Simulation summary

DFT (r2SCAN) predicts that Ba1 F4 [P21/m, #11] has a gap slope with pressure of 6.6 meV/GPa, a computed gap slope with log volume of -0.42 eV and a hydrostatic bulk modulus of 63.2 GPa.
r2SCAN+rVV10 gives Cs1 Nd1 S2 [P63/mmc, #194] a bulk modulus of 44 GPa.
MGGAC gives KMg4Sb3 [P4/mmm] a hole mass (harmonic mean over directions) of 0.536 m_e.
r2SCAN + spin-orbit coupling gives At2 Ca7 H12 [P-6, #174] a r2SCAN gap with the coupling of 2.90 eV.
DFT (r2SCAN) predicts that dilute Sr_Mo in orthorhombic Mo2C has a heat of solution at saturation of 3.80 eV and a change of volume of 11.6 Å³ per solute atom.
DFT (r2SCAN) gives F2 I1 Na1 Pb1 [Cmcm, #63] an energy above hull of 0.0 meV/atom, a cohesive energy of 3.56 eV/atom, a density of 5.86 g/cm³ and a formation energy with spin-orbit coupling of -2.110 eV/atom.
r2SCAN+U predicts that Li2MnBr4 [Cmmm] has an electron mass (along c) of 0.72 m_e and an electron mass (along a) of 8.7 m_e.
hybrid DFT (HSE06) gives titanite (CaTiSiO5) [C2/c, #15] a computed least direct gap of 4.80 eV.
r2SCAN + spin-orbit coupling gives C8H9N3O2S2 [P-1, #2] a r2SCAN gap with the coupling of 2.83 eV.
DFT (r2SCAN) predicts that Al20 Cr2 La1 [Fd-3m, #227] (remark: metallic, and in good metals electrons carry most of the heat) has a bulk over shear modulus of 1.46, a longitudinal sound speed of 7.08 km/s, a transverse sound speed of 4.23 km/s, a mean sound speed of 4.68 km/s, a Debye temperature of 549 K and a minimum lattice thermal conductivity of 1.3 W/(m K).
DFT (r2SCAN) predicts that Al1 Bi1 La1 O6 Ti1 [R3, #146] has a lowest optical phonon at the zone centre (negative if imaginary) of 91.55 cm⁻¹.
r2SCAN+rVV10 and r2SCAN predicts that O1 Pb1 [Pnma, #62] has a mean longitudinal polar phonon of 46 meV.
r2SCAN+rVV10 predicts that FrCuBr3 [I4/mmm] has a nearest neighbours (Cu–Br) of 2.31 Å and a nearest neighbours (Fr–Br) of 3.73 Å.
r2SCAN+rVV10 shifted to the HSE06 gap gives Se2 Sn1 [R-3m, #166] a computed onset above band gap of 0.80 eV, an onset of direct absorption at 10 per μm of 2.78 eV, a direct absorption at 589 nm of 2.0 per μm and an efficiency of an ideal solar cell 0.5 μm thick by direct absorption of 14.4 %.
PET-MAD-S 1.6 (machine-learned potential) gives P1 S2 Sc3 [C2/m, #12] a highest zone-centre vibration of the computed cell of 350.4 cm⁻¹.
DFT (LDA) predicts that Ge2 Pd5 Si3 [P4/mmm, #123] has a density of states within about 0.2 eV of the Fermi level of 0.425 states/eV per atom.